First-principles data

1. TiBeO3 (Amm2, orthorhombic): r²SCAN clamped-ion dielectric permittivity ε(∞) 3.66, frequency of the lowest Γ-point optical mode 55 cm^-1, maximum phonon frequency ω_max at Γ (with NAC) 964 cm^-1
2. RhTaO4 (I41md): r²SCAN clamped-ion dielectric permittivity ε(∞) 7.59, frequency of the lowest Γ-point optical mode 118 cm^-1, maximum phonon frequency ω_max at Γ (with NAC) 837 cm^-1
3. ZnNiC4N4 (P4_2/mmc, tetragonal): r²SCAN clamped-ion dielectric permittivity ε(∞) 1.79, frequency of the lowest Γ-point optical mode 53 cm^-1, maximum phonon frequency ω_max at Γ (with NAC) 2273 cm^-1
4. TiGe2O6 (C2, monoclinic): r²SCAN clamped-ion dielectric permittivity ε(∞) 3.09, lowest optical phonon frequency 98 cm^-1, maximum phonon frequency ω_max at Γ (with NAC) 981 cm^-1, Reststrahlen band width (Re ε < 0) within 770–1250 cm⁻¹ 104 cm^-1